Compound; Space group; Functional; Result
CuC5N2H5I; P-1; r2SCAN+rVV10; "elastic constant C44 27.5 GPa; elastic constant C55 7.9 GPa; elastic constant C66 9.3 GPa; elastic constant C14 -1.9 GPa; elastic constant C15 1.5 GPa; elastic constant C16 -1.5 GPa"
SrNb5O8; P4/m; r2SCAN; "elastic constant C11 290 GPa; elastic constant C12 153 GPa; elastic constant C13 73.2 GPa; elastic constant C33 534 GPa; elastic constant C44 70.5 GPa; elastic constant C66 51.5 GPa"